Simulation summary

With GGA-PBEsol, we obtain for Hf₄AuC₂P (space group P6̄m2) a unit cell volume of 123.2 Å³ and a number of formula units Z of 1.

With r2SCAN+rVV10, we obtain for ScHS (space group P6̄m2) a unit cell volume (3 atoms) of 37.05 Å³.

Calculations on IrIn₂ (space group Fm3̄m) with r²SCAN yield a unit cell volume (12 atoms) of 256.2 Å³.

Calculations on SrSeO₄ (space group P2₁/c) with GGA-PBE yield a unit cell volume of 367.4 Å³ and a number of formula units Z of 4.